r2SCAN+rVV10 gives the Nb(110)/Ti₂N(111) interface a work of separation (WoS) of 3.69 J m⁻², a work of adhesion Wad (at most 2γ_metal) of 3.69 J m⁻², a Young contact angle θY of 60.6 degrees and an interfacial distance of 2.19 Å.
HSE06 gives BaMoRuAs2 (I-4m2) a N(E) within ~0.2 eV of EF of 0.589 states/eV per atom.